PBEsol+D3(BJ) run on CdAl4SbAsP2Se in Pm (remark: doubtful: it includes the strain energy of another functional's geometry) finished: energy of mixing from CdAl4SbAs3Se and CdAl4SbP3Se in the Pm structure = -0.005 meV/atom